DFT results

Within r²SCAN+rVV10, SnZrSe4 (space group Imm2, no. 44) (at 300 kelvin) is found to have a phonon thermal conductivity of 3.1 W m⁻¹ K⁻¹, a lattice thermal conductivity without isotope scattering of 3.1 W m⁻¹ K⁻¹, a κL at 100 nm grain size of 2.1 W m⁻¹ K⁻¹, a lattice heat diffusivity of 2.1 mm²/s, a heat capacity at constant volume (Cv) of 1.50 MJ/(m³ K) and a mode-heat-capacity-weighted average anharmonic linewidth as a percentage of frequency of 3.2. Within r²SCAN, AgPt2Ca3 (space group P4/mmm, no. 123) is found to have a 11 component of the elastic stiffness tensor in Voigt notation of 99.8 GPa, a 12 component of the elastic stiffness tensor in Voigt notation of 47.3 GPa, a 13 component of the elastic stiffness tensor in Voigt notation of 44.8 GPa, a 33 component of the elastic stiffness tensor in Voigt notation of 83.1 GPa, a 44 component of the elastic stiffness tensor in Voigt notation of 31.7 GPa and a 66 component of the elastic stiffness tensor in Voigt notation of 31.5 GPa. Rh3ZrSc2 (space group Cmmm, no. 65) was studied in r²SCAN, where its absorption cross section per unit volume of a small sphere in water from 400 to 700 nm equals 18 μm²/μm³ and its absorption cross section per unit volume of a small sphere in water from 700 to 1350 nm equals 7.4 μm²/μm³. Within GGA-PBEsol, BiBaNa (space group P4/nmm, no. 129) (remark: without LO-TO splitting) is found to have an ω_max(Γ) of 172 cm-1.